Simulation summary

Ga₂SeS [P2/m]
functional: HSE06+D3
unit cell volume (8 atoms): 188.2 Å³

chalcopyrite copper indium disulfide
functional: PBE+D3(BJ)
unit cell volume (16 atoms): 338.8 Å³

VNb2C2 [Immm]
functional: MS1
unit cell volume (10 atoms): 121.0 Å³
volume per atom: 12.10 Å³

AgIn₄ [P4/mcc]
functional: r2SCAN+rVV10
unit cell volume: 240.9 Å³
number of atoms in the cell: 10

Ga₃AlP₃As [Cm]
functional: PBE
unit cell volume: 349.5 Å³
number of atoms in the cell: 16

inverse Heusler Ti₂CoGe
functional: SevenNet-0 (machine-learned potential)
unit cell volume (Z = 4): 226.8 Å³
volume per atom: 14.17 Å³

NaBaTeF [P4/nmm]
functional: PBEsol
unit cell volume (Z = 2): 213.4 Å³
volume per atom: 26.67 Å³

manganese germanium phosphide chalcopyrite
functional: r2SCANh
unit cell volume (Z = 4): 333.6 Å³
volume per atom: 20.85 Å³

SrGa₂P₂ [P2/m]
functional: r2SCAN
unit cell volume (Z = 4): 447.4 Å³

Pd₂InHf [Cmmm]
functional: r2SCAN+SOC
unit cell volume (8 atoms): 144.7 Å³

indium trichloride (InCl₃) [C2/m]
functional: PET-OMATPES (a learned potential that was trained on r2SCAN), at its own relaxed structure and not DFT's
unit cell volume (16 atoms): 448.8 Å³

TiNbC [Cm]
functional: r2SCAN+SOC
unit cell volume: 243.9 Å³
number of atoms in the cell: 18

La₂Y₄Au₄ZnAgIn₆ [Imm2]
functional: SevenNet-l3i5 (machine-learned potential)
unit cell volume (36 atoms): 872.0 Å³

Ti2Ta3WC3 [P3m1]
functional: r2SCAN
unit cell volume: 119.3 Å³
number of formula units Z: 1

Zr₄CuO₂ [Cmcm]
functional: r2SCAN
unit cell volume: 424.5 Å³
number of atoms in the cell: 28

Mo₂WAl [P4/mmm]
functional: PET-OMAD-S (machine-learned potential)
unit cell volume (Z = 1): 60.73 Å³

In₂NP [P3m1]
functional: PBEsol
unit cell volume (Z = 1): 80.48 Å³

Cu₃NiSb₃As₅ [Pm]
functional: PBE
unit cell volume (12 atoms): 237.6 Å³

ZnAg₂SiS₄ [Fmm2]
functional: PBEsol
unit cell volume: 645.4 Å³
number of atoms in the cell: 32

Ti₃IrCo₂ [P4/mmm]
functional: PBEsol
unit cell volume: 80.05 Å³
number of formula units Z: 1
volume per atom: 13.34 Å³

SrNiSn2 [P21/m]
functional: r2SCAN
unit cell volume: 194.9 Å³
number of atoms in the cell: 8

hexagonal UPt₃
functional: r2SCAN
unit cell volume (8 atoms): 142.6 Å³

Cd₄P₆ICl [C2]
functional: CHGNet 0.3.0 (machine-learned potential)
unit cell volume (24 atoms): 582.7 Å³

PbSc₂ZrO₆ [P4/mmm]
functional: SevenNet-0+D3(BJ) (machine-learned potential)
unit cell volume: 127.4 Å³
number of formula units Z: 1

ZrMo₂ Laves phase
functional: r2SCAN
unit cell volume (Z = 8): 439.0 Å³

CuIrO₃ [P2₁2₁2]
functional: r2SCAN
unit cell volume: 216.0 Å³
number of formula units Z: 4

LiZrPdAl [F-43m]
functional: SCAN
unit cell volume (Z = 4): 252.3 Å³

lithium aluminum iodide (LiAlI₄) [I-4]
functional: PET-OMat-S (machine-learned potential)
unit cell volume (Z = 2): 539.0 Å³

SrMgRh2N2 [P4/mmm]
functional: HSE12s
unit cell volume (Z = 1): 97.18 Å³
volume per atom: 16.20 Å³

PtTiS4 [P4122]
functional: r2SCAN+rVV10
unit cell volume (24 atoms): 466.1 Å³
volume per atom: 19.42 Å³

MgGa2GeN4 [Pmm2]
functional: LDA
unit cell volume (8 atoms): 90.50 Å³

LaAuSe [Pnma]
functional: r2SCAN+rVV10
unit cell volume (12 atoms): 311.0 Å³